DFT results

r2SCAN meta-GGA predicts that Zn2Ga2O5 in R3m, no. 160 (at 300 K) has a lattice thermal conductivity along the a axis within a single 100 nm grain of 8.3 W m⁻¹ K⁻¹, a b-axis κph within one 100 nm crystallite of 8.3 W m⁻¹ K⁻¹ and a lattice thermal conductivity κL of an individual 100 nm crystallite along the c axis of 4.2 W m⁻¹ K⁻¹.

r2SCAN meta-GGA gives cubanite (CuFe2S3) in Pnma, no. 62 (at 300 K) a lattice thermal conductivity along the a axis within a single 100 nm grain of 3.2 W m⁻¹ K⁻¹, a b-axis κph within one 100 nm crystallite of 3.1 W m⁻¹ K⁻¹ and a lattice thermal conductivity κL of an individual 100 nm crystallite along the c axis of 3.4 W m⁻¹ K⁻¹.

r²SCAN+rVV10 gives AgCuHgSnTe4 in I-4, no. 82 (at 300 K) a lattice thermal conductivity along the a axis within a single 100 nm grain of 0.82 W m⁻¹ K⁻¹, a b-axis κph within one 100 nm crystallite of 0.82 W m⁻¹ K⁻¹ and a lattice thermal conductivity κL of an individual 100 nm crystallite along the c axis of 0.61 W m⁻¹ K⁻¹.

r2SCAN meta-GGA predicts that CuGaSiSe4 in I-4, no. 82 (at 300 K) has a lattice thermal conductivity along the a axis within a single 100 nm grain of 2.9 W m⁻¹ K⁻¹, a b-axis κph within one 100 nm crystallite of 2.9 W m⁻¹ K⁻¹ and a lattice thermal conductivity κL of an individual 100 nm crystallite along the c axis of 4.1 W m⁻¹ K⁻¹.

r2SCAN meta-GGA predicts that Y4O4S3 in Amm2 (at 600 K) has a lattice thermal conductivity along the a axis within a single 100 nm grain of 3.4 W m⁻¹ K⁻¹, a b-axis κph within one 100 nm crystallite of 4.0 W m⁻¹ K⁻¹ and a lattice thermal conductivity κL of an individual 100 nm crystallite along the c axis of 1.4 W m⁻¹ K⁻¹.

r²SCAN+U gives CaMoSbO6 in C2/c, no. 15 (at 300 K) a lattice thermal conductivity along the a axis within a single 100 nm grain of 3.2 W m⁻¹ K⁻¹, a b-axis κph within one 100 nm crystallite of 3.0 W m⁻¹ K⁻¹ and a lattice thermal conductivity κL of an individual 100 nm crystallite along the c axis of 1.6 W m⁻¹ K⁻¹.

r²SCAN+rVV10 predicts that LaInS3 in P2_1/m, no. 11 (at 300 K) has a lattice thermal conductivity along the a axis within a single 100 nm grain of 1.7 W m⁻¹ K⁻¹, a b-axis κph within one 100 nm crystallite of 2.4 W m⁻¹ K⁻¹ and a lattice thermal conductivity κL of an individual 100 nm crystallite along the c axis of 1.2 W m⁻¹ K⁻¹.

r2SCAN meta-GGA predicts that RbSm2CuS4 in Cmcm, no. 63 (at 300 K) has a lattice thermal conductivity along the a axis within a single 100 nm grain of 2.8 W m⁻¹ K⁻¹, a b-axis κph within one 100 nm crystallite of 1.3 W m⁻¹ K⁻¹ and a lattice thermal conductivity κL of an individual 100 nm crystallite along the c axis of 1.5 W m⁻¹ K⁻¹.

r²SCAN+U predicts that Rb2Ni(H2P2O7)2·2H2O in P-1, no. 2 (at 300 K) has a b-axis κph within one 100 nm crystallite of 0.94 W m⁻¹ K⁻¹.

r2SCAN meta-GGA predicts that Sr2SiO3Cl2 in I4/m, no. 87 (at 300 K) has a lattice thermal conductivity along the a axis within a single 100 nm grain of 0.82 W m⁻¹ K⁻¹, a b-axis κph within one 100 nm crystallite of 0.82 W m⁻¹ K⁻¹ and a lattice thermal conductivity κL of an individual 100 nm crystallite along the c axis of 0.91 W m⁻¹ K⁻¹.

r²SCAN+U predicts that Mg2TaVO6 in R3, no. 146 (at 600 K) has a lattice thermal conductivity along the a axis within a single 100 nm grain of 2.9 W m⁻¹ K⁻¹, a b-axis κph within one 100 nm crystallite of 2.9 W m⁻¹ K⁻¹ and a lattice thermal conductivity κL of an individual 100 nm crystallite along the c axis of 2.5 W m⁻¹ K⁻¹.

r2SCAN meta-GGA gives TmCuB5O10 in Ibam, no. 72 (at 300 K) a lattice thermal conductivity along the a axis within a single 100 nm grain of 2.3 W m⁻¹ K⁻¹, a b-axis κph within one 100 nm crystallite of 4.0 W m⁻¹ K⁻¹ and a lattice thermal conductivity κL of an individual 100 nm crystallite along the c axis of 6.8 W m⁻¹ K⁻¹.